Calculated properties

According to r2SCAN, Cd₂GaPd (No. 194) has a partial DOS of Pd 4d states at E_F per eV and Pd atom of 0.12, a partial DOS of Cd 4d states at E_F per eV and Cd atom of 0.007, a partial DOS of Ga 4s states at E_F per eV and Ga atom of 0.062 and a partial DOS of Ga 4p states at E_F per eV and Ga atom of 0.47.

According to vdW-DF2, the (101̄0) facet of Ag₃As₂Ca₃Sb (No. 189) (film thickness 6.2 Å) has an E_vac − E_F of 3.2 eV.